With r2SCAN meta-GGA, we obtain for Ru4Cu5Al3 (P3m1) a cell volume (Z = 1) of 154.3 Å³ and a volume per atom of 12.86 Å³. With r2SCAN meta-GGA, we obtain for HgTi2N2Cl4 (P21/c) a cell volume (36 atoms) of 765.4 Å³. Calculations on Cs2HgSnSe4 (cesium mercury tin selenide) (I-4) with PET-OMAD-S (machine-learned potential) yield a unit cell volume of 562.6 Å³, a number of atoms in the cell of 16 and a volume per atom of 35.16 Å³. With HSEsol, we obtain for the Hf-Zr-In compound HfZr3In2 (P-3m1) a cell volume of 129.3 Å³, a number of formula units Z of 1 and a volume per atom of 21.54 Å³. With r2SCAN meta-GGA, we obtain for PbSnCdSe3 (lead tin cadmium selenide) (I4mm) a unit cell volume (Z = 2) of 323.9 Å³. Calculations on Si4C3Ge (Amm2) with DFT (PBEsol) yield a unit cell volume of 200.0 Å³ and a number of atoms in the cell of 16. With DFT (PBE), we obtain for the Sr-Au compound SrAu (Pm-3m) a unit cell volume (2 atoms) of 56.78 Å³. With r2SCAN+rVV10, we obtain for antiperovskite Ca3SnO (Pm-3m) a volume of the unit cell of 110.5 Å³, a number of atoms in the cell of 5 and a volume per atom of 22.10 Å³.